Calculated properties

formula, symmetry, method, remark, formation energy per atom [eV per atom]
monoclinic TlCoTiS3, No. 11, r2SCAN, -, -1.00
Zr4VC4, I4/m, WC, doubtful: it includes the strain energy of another functional's geometry, -0.75
monoclinic MgFeAlSbTe3, No. 7, r2SCAN, -, -0.27
monoclinic V6C3N2, No. 12, r2SCAN+SOC, -, -0.90
triclinic Ba4Sr2Sn3Tc3O18, No. 2, HSE06, -, -2.24
FrInH4, I41/amd, r2SCAN, -, -0.13
monoclinic Sn3O4F4, No. 15, r2SCAN+rVV10, -, -2.25
SrAl2S4, I422, r2SCAN, -, -1.67
tetragonal La2MgN2, No. 139, optB86b-vdW, -, -1.15
tetragonal Ag2BiGaTe4, No. 82, r2SCAN+D3(BJ), doubtful: it includes the strain energy of another functional's geometry, -0.15
Gd2Mo2O7, I41/a, r2SCAN+U, -, -2.91
trigonal Cd3Se2Te, No. 156, PBEsol, -, -0.49
trigonal In6P2As3Sb, No. 156, r2SCAN, -, -0.33
MnPtSe4, P2/m, r2SCAN+rVV10, -, -0.54
trigonal In3Al3P2Sb4, No. 156, PET-MAD-S 1.6 (machine-learned potential), -, -0.27
hexagonal Y6MoSb2, No. 189, r2SCAN+rVV10, -, -0.62
YNi3Al2, Cmmm, r2SCAN, -, -0.60
tetragonal SnSi3, No. 115, r2SCAN, -, 0.13
Tl5AsS4, C2/m, r2SCAN+rVV10, -, -0.32
weissbergite (thallium antimony disulfide), No. 2, PBE, -, -0.34
orthorhombic KAlBi, No. 38, r2SCAN, -, -0.23
rhombohedral Ni2AgAl4, No. 166, r2SCAN, -, -0.25
MgCd3Pd6Si2, R3m, PBEsol, -, -0.55
trigonal La3GeS2, No. 164, r2SCAN-L, doubtful: it includes the strain energy of another functional's geometry, -1.90
hexagonal Tb5Ru19P12, No. 189, r2SCAN, -, -0.95
trigonal Nb6Mn6BeSi3As2, No. 143, r2SCAN, -, -0.52
Bi4O4TeS, Cmmm, LDA, -, -1.19
cubic TiPtCu4, No. 216, HSE06, -, -0.28
orthorhombic CaCo2O4, No. 62, r2SCAN+rVV10, -, -1.98
orthorhombic V3MoC4, No. 74, MACE-MPA-0 (machine-learned potential), -, -0.29
cubic HfCo4Pd, No. 216, r2SCAN, -, -0.24
monoclinic In8Ga3, No. 12, PET-OMAD-S (machine-learned potential), doubtful: it relaxed to a cell whose proportions differ from the given one's by over 8%, 0.04